{"compound": "Pd2ZnAl8", "space_group": "C2/m, #12", "method": "r²SCAN", "bare Drude plasma energy [eV]": 5.20, "minimum unscreened plasma energy over polarizations [eV]": 4.69, "energy of the lowest plasmon mode [eV]": 16.65, "plasmonic FOM (−Re ε/Im ε) at 633 nm": 0.22, "opaque-surface solar absorptance α_sol [%]": 31, "luminous transmittance of a 10 nm thick film [%]": 10}
{"compound": "Sr2YAlS5", "space_group": "Cmc21, #36", "method": "r²SCAN", "Vzz at the Y nucleus [×10²¹ V/m²]": 1.08, "electric field gradient asymmetry η at the yttrium nucleus": 0.72, "Vzz at the Al nucleus [×10²¹ V/m²]": -1.71, "electric field gradient asymmetry η at the aluminum nucleus": 0.65, "unsigned quadrupole coupling constant (QCC) of Al [MHz]": 6.07, "highest Al NQR frequency [MHz]": 1.70}
{"compound": "TiNi4In3", "space_group": "I4/mmm, #139", "method": "MACE-MPA-0 (machine-learned potential)", "elastic modulus C44 [GPa]": 55.72, "isotropic Poisson ratio (VRH)": 0.355, "longitudinal wave velocity of the polycrystalline aggregate [km/s]": 4.531, "polycrystalline transverse sound velocity [km/s]": 2.150, "θD from the mean sound velocity [K]": 291.6}
{"compound": "Mg2ZrTaN4", "space_group": "P2/m, #10", "method": "r²SCAN", "theoretical band gap Eg [eV]": 0.00}